Calculated properties

1. CoNi2Sn (P4/mmm): DFT (PBEsol) (remark: another spin order may be lower) net moment 1.11 μB/formula unit
2. Sc2RuHg3 (P4/mmm, No. 123): DFT (r2SCAN) magnetic moment 0.00 μB/formula unit
3. NiCu (Cmmm, No. 65): DFT (r2SCAN) net moment per formula unit 0.00 μB
4. Ca2Pt3Si (R-3m): r²SCANh total magnetic moment per formula unit 0.00 μB